Computed values

With DFT-PBEsol, we obtain for As₂BIn₂Sb (space group Imm2) a volume of the unit cell of 290.5 Å³ and a number of formula units Z of 2.

Calculations on Cu₂Si₂Zr (space group I4/mmm) with SevenNet-0 (machine-learned potential) yield a volume of the unit cell (Z = 2) of 145.4 Å³.

With hybrid DFT (HSE06), we obtain for Na2HfS3 (space group Cmcm) a volume of the unit cell of 582.2 Å³, a number of formula units Z of 4 and a volume per atom of 24.26 Å³.

Calculations on CaNb₂O₈Sn (space group I-4m2) with DFT (r2SCAN) yield a volume of the unit cell (24 atoms) of 328.0 Å³.

Calculations on Ga5P3As2 (space group I-4m2) with DFT (r2SCAN) yield a volume of the unit cell (20 atoms) of 423.9 Å³.

With PBE+U, we obtain for Li₃O₈VZn₄ (space group C2/m) a volume of the unit cell (Z = 2) of 309.8 Å³.

Calculations on β-FeB (space group Pnma) with BLYP yield a volume of the unit cell of 66.08 Å³, a number of formula units Z of 4 and a volume per atom of 8.260 Å³.

Calculations on Hf₃LiS₆ (space group P-3m1) with r2SCAN+rVV10 yield a volume of the unit cell of 201.9 Å³, a number of formula units Z of 1 and a volume per atom of 20.19 Å³.

With hybrid DFT (HSE06), we obtain for KLuSe₂ (space group R-3m) a volume of the unit cell (hexagonal axes, 12 atoms) of 338.4 Å³ and a volume per atom of 28.20 Å³.

Calculations on Mn₆Mo₂W (space group Fmmm) with GAM (remark: doubtful) yield a volume of the unit cell (36 atoms) of 523.1 Å³.

With WC, we obtain for Cl₆LiLuRb₂ (space group R-3m) a volume of the unit cell (hexagonal axes) of 1625 Å³ and a number of atoms in the cell of 60.

With DFT (r2SCAN), we obtain for Hf₃N₆V₂Zr (space group P-6m2) a volume of the unit cell of 128.3 Å³, a number of formula units Z of 1 and a volume per atom of 10.69 Å³.

With DFT (LDA), we obtain for Hf₃O₉Pb₂Sn (space group Cmmm) a volume of the unit cell (30 atoms) of 406.0 Å³.

Calculations on AlGaN₂ (space group R3m) with PET-OMat-S (machine-learned potential) yield a volume of the unit cell (hexagonal axes) of 134.3 Å³ and a number of formula units Z of 3.

Calculations on AlAs₂KS₅ (space group P1) with DFT (r2SCAN) yield a volume of the unit cell of 232.6 Å³ and a number of atoms in the cell of 9.

Calculations on Al₃Pt₄Sc₂ (space group Cmce) with DFT (r2SCAN) yield a volume of the unit cell (36 atoms) of 595.1 Å³.

With PBE+D3(BJ), we obtain for LiMgN (lithium magnesium nitride) (space group Pnma) a volume of the unit cell (Z = 4) of 123.4 Å³ and a volume per atom of 10.29 Å³.

With PET-OMat-S (machine-learned potential), we obtain for AuCu₂Mg₃ (space group P-3m1) a volume of the unit cell (Z = 1) of 98.39 Å³ and a volume per atom of 16.40 Å³.

With DFT (r2SCAN), we obtain for Ag₃BaYZn (space group Cc) a volume of the unit cell (24 atoms) of 603.0 Å³.

With DFT (r2SCAN), we obtain for AlBaSn (space group P-6m2) a volume of the unit cell (Z = 1) of 97.68 Å³.

With DFT-PBEsol, we obtain for In2Ga2P3Sb (space group Cmm2) a volume of the unit cell of 394.9 Å³ and a number of atoms in the cell of 16.

With rev-vdW-DF2, we obtain for HgBr (mercury monobromide) (space group I4/mmm) a volume of the unit cell of 247.5 Å³ and a number of atoms in the cell of 8.

With HSEsol, we obtain for w-boron nitride a volume of the unit cell (4 atoms) of 23.08 Å³ and a volume per atom of 5.770 Å³.

With DFT (r2SCAN), we obtain for BaO₄Tm₂ (space group Pnma) a volume of the unit cell of 416.6 Å³, a number of formula units Z of 4 and a volume per atom of 14.88 Å³.